{"compound": "Mn2Ge", "space_group": "I4/mmm", "method": "DFT (PBEsol)", "cell volume V [Å³]": 151.9, "number of atoms in the cell": 12}
{"compound": "Cd2HgSe3", "space_group": "Imm2", "method": "DFT (PBEsol)", "conventional cell volume [Å³]": 342.0, "number of formula units Z": 2}
{"compound": "ZrPdCuIn", "space_group": "F-43m", "method": "DFT (PBEsol)", "conventional cell volume (16 atoms) [Å³]": 268.2, "volume per atom [Å³]": 16.76}
{"compound": "Co6MoSi6", "space_group": "P6/mmm, No. 191", "method": "PET-OMat-S (machine-learned potential)", "cell volume V [Å³]": 151.8, "number of formula units Z": 1, "volume per atom [Å³]": 11.68}
{"compound": "Pd7Tl", "space_group": "I4/mmm", "method": "MS-B86bl", "unit-cell volume (16 atoms) [Å³]": 248.5, "volume per atom [Å³]": 15.53}
{"compound": "Fe2GaO6", "space_group": "P321, No. 150", "method": "r2SCAN meta-GGA", "cell volume (27 atoms) [Å³]": 250.0}
{"compound": "1T-HfTe2", "space_group": "P-3m1", "method": "rVV10", "conventional cell volume (Z = 1) [Å³]": 93.99}
{"compound": "GaAl2As3", "space_group": "I-4m2, No. 119", "method": "GFN1-xTB (tight binding)", "unit cell volume (12 atoms) [Å³]": 269.2}